DFT results

Task: estimate the r2SCAN result for AlZnRh2 [Pmma, No. 51].
Answer: field gradient Vzz (Zn) -0.87 ×10²¹ V/m², field gradient's asymmetry (Zn) 0.99, quadrupole coupling size (Zn) 2.58 MHz, highest NQR line (Zn) 0.684 MHz, field gradient Vzz (Al) 0.48 ×10²¹ V/m² and field gradient's asymmetry (Al) 0.98

Task: estimate the r²SCAN+rVV10 result for holmium monoantimonide [Fm-3m, No. 225].
Answer: absorption of a small sphere in water (400 to 700 nm) 12 μm²/μm³ and absorption of a small sphere in water (700 to 1350 nm) 4.8 μm²/μm³